Computed values

Task: estimate the r2SCAN result for tetragonal LaIrPtP2 in P4/nmm.
Answer: number of electrons in occupied 5d states per La atom 2.3, lanthanum 5d band centre (filled states only, Fermi level at zero) -3.28 eV, number of electrons in occupied 4f states per La atom 0.2, lanthanum 4f band centre (filled states only, Fermi level at zero) -2.22 eV, number of electrons in occupied 5d states per Ir atom 7.9 and iridium 5d band centre (filled states only, Fermi level at zero) -3.69 eV

Q: What does r2SCAN+rVV10 give for trigonal WMo2Te2Se4 in P3m1?
A: The number of electrons in occupied 5d states per W atom is 5.0, the tungsten 5d band centre (filled states only, valence band top at zero) is -3.33 eV, the number of electrons in occupied 4d states per Mo atom is 5.4, the molybdenum 4d band centre (filled states only, valence band top at zero) is -2.76 eV, the number of electrons in occupied 5s states per Te atom is 1.8 and the tellurium 5s band centre (filled states only, valence band top at zero) is -11.32 eV.

Q: What does r2SCAN give for RbNa2PO4 in I-42m?
A: The number of electrons in occupied 4p states per Rb atom is 5.9, the rubidium 4p band centre (filled states only, valence band top at zero) is -9.02 eV, the number of electrons in occupied 3p states per P atom is 1.1, the phosphorus 3p band centre (filled states only, valence band top at zero) is -4.28 eV, the number of electrons in occupied 2p states per O atom is 5.2 and the oxygen 2p band centre (filled states only, valence band top at zero) is -2.00 eV.

Q: What does r2SCAN give for rhombohedral InTiSe2 in R-3m?
A: The number of electrons in occupied 5s states per In atom is 1.5, the indium 5s band centre (filled states only, Fermi level at zero) is -4.42 eV, the number of electrons in occupied 5p states per In atom is 1.5, the number of electrons in occupied 3d states per Ti atom is 2.8, the titanium 3d band centre (filled states only, Fermi level at zero) is -3.03 eV and the number of electrons in occupied 4p states per Se atom is 4.5.

Q: What does r2SCAN+U+rVV10 give for trigonal LiTl3Co2Cl8 in P-3m1?
A: The number of electrons in occupied 6s states per Tl atom is 2.0, the thallium 6s band centre (filled states only, valence band top at zero) is -2.93 eV, the number of electrons in occupied 6p states per Tl atom is 0.7, the number of electrons in occupied 3d states per Co atom is 7.2, the cobalt 3d band centre (filled states only, valence band top at zero) is -2.78 eV and the number of electrons in occupied 3p states per Cl atom is 5.6.

Task: estimate the r2SCAN result for orthorhombic Sc3Zn in Immm.
Answer: number of electrons in occupied 3d states per Sc atom 2.0, scandium 3d band centre (filled states only, Fermi level at zero) -0.96 eV, number of electrons in occupied 3d states per Zn atom 9.9 and zinc 3d band centre (filled states only, Fermi level at zero) -7.08 eV

Q: What does r2SCAN give for La2GaSi3 in Pmm2?
A: The number of electrons in occupied 5d states per La atom is 2.2, the lanthanum 5d band centre (filled states only, Fermi level at zero) is -2.51 eV, the number of electrons in occupied 4f states per La atom is 0.2, the lanthanum 4f band centre (filled states only, Fermi level at zero) is -1.55 eV, the number of electrons in occupied 4s states per Ga atom is 1.0 and the gallium 4s band centre (filled states only, Fermi level at zero) is -7.74 eV.

Task: estimate the r2SCAN result for monoclinic RhTi2Se4 in C2/m.
Answer: number of electrons in occupied 4d states per Rh atom 8.2, rhodium 4d band centre (filled states only, Fermi level at zero) -2.66 eV, number of electrons in occupied 3d states per Ti atom 2.8, titanium 3d band centre (filled states only, Fermi level at zero) -2.69 eV, number of electrons in occupied 4p states per Se atom 4.5 and selenium 4p band centre (filled states only, Fermi level at zero) -4.15 eV